crystal & method & work of separation W$_{sep}$ [J/m^2] & shortest film–substrate distance [Å] & interfacial dipole shift [eV] \\
\hline
Fm-3m NaCl(100) on an Ibam SiS$_2$(010) substrate & r²SCAN+rVV10 & 0.239 & 2.98 & 0.117 \\